Calculated properties

r2SCAN shifted to the HSE06 gap gives AlO$_{6}$PaTi (space group P$\bar{3}$1c) an onset of direct absorption at 1 per μm of 4.63 eV, a computed onset above band gap of 0.14 eV, an onset of direct absorption at 10 per μm of 4.97 eV, a direct absorption at 589 nm of 0.00 per μm and an efficiency of an ideal solar cell 0.5 μm thick by direct absorption of 0.0 %.
r2SCAN+U shifted to the HSE06 gap predicts that Fe$_{2}$MgO$_{8}$P$_{2}$ (space group C2/c) has an onset of direct absorption at 1 per μm of 4.44 eV, a computed onset above band gap of 0.99 eV, an onset of direct absorption at 10 per μm of 6.38 eV, a direct absorption at 589 nm of 0.00 per μm and an efficiency of an ideal solar cell 0.5 μm thick by direct absorption of 0.1 %.
r2SCAN+rVV10 shifted to the HSE06 gap gives C20H20N2O6 (space group P-1) an onset of direct absorption at 1 per μm of 3.37 eV, a computed onset above band gap of 0.50 eV, an onset of direct absorption at 10 per μm of 3.39 eV, a direct absorption at 589 nm of 0.00 per μm and an efficiency of an ideal solar cell 0.5 μm thick by direct absorption of 0.9 %.
r2SCAN shifted to the HSE06 gap gives Tl2Cr2O7 (space group P-1) an onset of direct absorption at 1 per μm of 3.15 eV, a computed onset above band gap of 0.06 eV, an onset of direct absorption at 10 per μm of 3.25 eV, a direct absorption at 589 nm of 0.00 per μm and an efficiency of an ideal solar cell 0.5 μm thick by direct absorption of 3.0 %.
r2SCAN+rVV10 shifted to the HSE06 gap gives ScNaCl₄ (space group C2/c, monoclinic) an onset of direct absorption at 1 per μm of 5.28 eV, a computed onset above band gap of 0.23 eV, an onset of direct absorption at 10 per μm of 5.49 eV, a direct absorption at 589 nm of 0.00 per μm and an efficiency of an ideal solar cell 0.5 μm thick by direct absorption of 0.0 %.
r2SCAN shifted to the HSE06 gap gives Cl$_{2}$F$_{4}$TiTl$_{2}$ (space group C2/m) an onset of direct absorption at 1 per μm of 3.85 eV, a computed onset above band gap of 0.08 eV, an onset of direct absorption at 10 per μm of 4.03 eV, a direct absorption at 589 nm of 0.00 per μm and an efficiency of an ideal solar cell 0.5 μm thick by direct absorption of 0.2 %.
r2SCAN+rVV10 shifted to the HSE06 gap gives C$_{7}$H$_{7}$BrN$_{2}$O (space group P2$_{1}$) an onset of direct absorption at 1 per μm of 4.79 eV, a computed onset above band gap of 0.20 eV, an onset of direct absorption at 10 per μm of 4.80 eV, a direct absorption at 589 nm of 0.00 per μm and an efficiency of an ideal solar cell 0.5 μm thick by direct absorption of 0.0 %.
r2SCAN shifted to the HSE06 gap predicts that La2O2S (space group P63/mmc) has an onset of direct absorption at 1 per μm of 4.25 eV, a computed onset above band gap of 0.35 eV, an onset of direct absorption at 10 per μm of 4.77 eV, a direct absorption at 589 nm of 0.00 per μm and an efficiency of an ideal solar cell 0.5 μm thick by direct absorption of 0.0 %.
r2SCAN shifted to the HSE06 gap gives LaNbO$_{4}$ (space group I4$_{1}$/amd) an onset of direct absorption at 1 per μm of 6.04 eV, a computed onset above band gap of 0.30 eV, an onset of direct absorption at 10 per μm of 6.39 eV, a direct absorption at 589 nm of 0.00 per μm and an efficiency of an ideal solar cell 0.5 μm thick by direct absorption of 0.0 %.
r2SCAN shifted to the HSE06 gap predicts that FrGdO2 (space group P63/mmc) has an onset of direct absorption at 1 per μm of 4.22 eV, a computed onset above band gap of 0.26 eV, an onset of direct absorption at 10 per μm of 5.18 eV, a direct absorption at 589 nm of 0.00 per μm and an efficiency of an ideal solar cell 0.5 μm thick by direct absorption of 0.0 %.
r2SCAN+U+rVV10 shifted to the HSE06 gap predicts that CsTlMn2Cl6 (space group C2/c) has an onset of direct absorption at 1 per μm of 4.99 eV, a computed onset above band gap of 0.11 eV, an onset of direct absorption at 10 per μm of 5.24 eV, a direct absorption at 589 nm of 0.00 per μm and an efficiency of an ideal solar cell 0.5 μm thick by direct absorption of 0.0 %.
r2SCAN shifted to the HSE06 gap with spin–orbit coupling gives CsI$_{4}$Na$_{2}$Tl (space group P2/m) an onset of direct absorption at 1 per μm of 3.62 eV, a computed onset above band gap of 0.20 eV, an onset of direct absorption at 10 per μm of 3.78 eV, a direct absorption at 589 nm of 0.00 per μm and an efficiency of an ideal solar cell 0.5 μm thick by direct absorption of 0.8 %.
r2SCAN shifted to the HSE06 gap predicts that Ga$_{3}$N$_{4}$Sc (space group Cm) has an onset of direct absorption at 1 per μm of 3.48 eV, a computed onset above band gap of 0.09 eV, an onset of direct absorption at 10 per μm of 4.38 eV, a direct absorption at 589 nm of 0.00 per μm and an efficiency of an ideal solar cell 0.5 μm thick by direct absorption of 1.3 %.
r2SCAN shifted to the HSE06 gap predicts that NaO$_{8}$W$_{2}$Y (space group I$\bar{4}$) has an onset of direct absorption at 1 per μm of 5.49 eV, a computed onset above band gap of 0.07 eV, an onset of direct absorption at 10 per μm of 5.86 eV, a direct absorption at 589 nm of 0.00 per μm and an efficiency of an ideal solar cell 0.5 μm thick by direct absorption of 0.0 %.
r2SCAN+U shifted to the HSE06 gap gives Mn$_{2}$O$_{4}$Sr (space group Pbcm) an onset of direct absorption at 1 per μm of 4.04 eV, a computed onset above band gap of 0.03 eV, an onset of direct absorption at 10 per μm of 4.20 eV, a direct absorption at 589 nm of 0.00 per μm and an efficiency of an ideal solar cell 0.5 μm thick by direct absorption of 0.0 %.
r2SCAN shifted to the HSE06 gap gives CdTiO3 (space group Pmc21) an onset of direct absorption at 1 per μm of 4.16 eV, a computed onset above band gap of 0.19 eV, an onset of direct absorption at 10 per μm of 4.33 eV, a direct absorption at 589 nm of 0.00 per μm and an efficiency of an ideal solar cell 0.5 μm thick by direct absorption of 0.0 %.